Computed values

Formula, Symmetry, Theory, Result
TaWSi2C4, P3m1, PET-OMat-S (machine-learned potential), unit cell volume (Z = 1) 96.42 Å³
SnSe₂ (tin diselenide), "Pa3̄, No. 205", PBE+D3(BJ), unit-cell volume (Z = 4) 299.7 Å³; volume per atom 24.98 Å³
Ge₃Sc₂Se₃Te₃, "R3m, No. 160", rev-vdW-DF2, "conventional cell volume (hexagonal axes, Z = 3) 866.6 Å³"
Cu₁₆Hg₈Si₇PoTe₃₂, "Cm, No. 8", HSEsol, unit cell volume 3569 Å³; number of atoms in the cell 128; volume per atom 27.88 Å³
Th₆PSe₃S₂, "C2/m, No. 12", r2SCAN+rVV10, volume of the conventional unit cell 597.8 Å³; number of formula units Z 2
Mg₂AuAg, "I4̄m2, No. 119", PET-OMAD-S (machine-learned potential), cell volume V 138.6 Å³; number of formula units Z 2
ordered Hg₀.₅Zn₀.₅As₂, "P4₁, No. 76", r2SCAN+rVV10, cell volume V 595.7 Å³; number of atoms in the cell 24
Ga₄N₃As, "Pmm2, No. 25", GFN1-xTB (tight binding), cell volume V 121.7 Å³; number of atoms in the cell 8
GdAu2, I4/mmm, r2SCAN, cell volume V 128.6 Å³; number of atoms in the cell 6; volume per atom 21.43 Å³
BaBi2B2O7, R32, r2SCAN+D3(BJ)-ATM, "cell volume V (hexagonal axes, 36 atoms) 517.2 Å³"
LuTa4B5, Imma, PBE, cell volume V (Z = 4) 501.2 Å³
YNi₃Si₂, "Cmmm, No. 65", r2SCAN, unit cell volume 162.5 Å³; number of formula units Z 2